{"formula": "KBa2CeF8", "sg": "I-4m2", "xc": "r2SCAN+U", "unit cell volume [Å³]": 440.2, "number of atoms in the cell": 24}
{"formula": "rhombohedral Sc2InYN4", "sg": "R-3m, no. 166", "xc": "MS1", "unit cell volume (hexagonal axes) [Å³]": 303.4, "number of atoms in the cell": 24}
{"formula": "NiAs-type MgSe", "xc": "r2SCAN+rVV10", "unit-cell volume (Z = 2) [Å³]": 81.40}
{"formula": "tetragonal NaAgGa2Te4", "sg": "I-4, no. 82", "xc": "GGA-PBEsol", "cell volume V [Å³]": 506.8, "number of atoms in the cell": 16}
{"formula": "cubic K7Nb8O24", "sg": "Pm-3m, no. 221", "xc": "r²SCAN", "unit-cell volume [Å³]": 507.4, "number of atoms in the cell": 39, "volume per atom [Å³]": 13.01}
{"formula": "tetragonal LiIn2AsTe2", "sg": "I-4m2, no. 119", "xc": "HSE", "conventional cell volume (Z = 2) [Å³]": 375.6}
{"formula": "monoclinic ordered BeCl1.5I0.5", "sg": "Cm, no. 8", "xc": "MACE-MPA-0+D3(BJ) (machine-learned potential)", "unit cell volume [Å³]": 318.4, "number of atoms in the cell": 12, "volume per atom [Å³]": 26.54}
{"formula": "tetragonal AgO", "sg": "P4_2/mmc, no. 131", "xc": "r²SCAN", "cell volume [Å³]": 58.07, "number of atoms in the cell": 4, "volume per atom [Å³]": 14.52}
{"formula": "SrAlRuO5", "sg": "C2/c", "xc": "r²SCAN", "unit cell volume [Å³]": 403.8, "number of atoms in the cell": 32}
{"formula": "rock-salt TiC", "xc": "GGA-PBE", "cell volume [Å³]": 81.52, "number of formula units Z": 4}
{"formula": "tetragonal Ni5InAs", "sg": "P4/mmm, no. 123", "xc": "DFT-LDA", "unit cell volume (Z = 1) [Å³]": 86.00, "volume per atom [Å³]": 12.29}
{"formula": "orthorhombic Nb3Cu", "sg": "Cmmm, no. 65", "xc": "r2SCAN+rVV10", "cell volume V [Å³]": 132.9, "number of formula units Z": 2, "volume per atom [Å³]": 16.61}
{"formula": "NaNi2SbO6", "sg": "R3", "xc": "GGA-PBE", "cell volume V (hexagonal axes) [Å³]": 324.9, "number of atoms in the cell": 30}
{"formula": "tetragonal ordered Sc0.5Al0.5N", "sg": "P4/mmm, no. 123", "xc": "GGA-PBE", "unit cell volume (4 atoms) [Å³]": 40.61}
{"formula": "BC8 Sn", "xc": "PET-OMAD-S (machine-learned potential)", "unit cell volume [Å³]": 501.1, "number of atoms in the cell": 16}
{"formula": "tetragonal Fe4Ni15Cu", "sg": "P4/mmm, no. 123", "xc": "r²SCAN", "cell volume V (Z = 1) [Å³]": 216.2}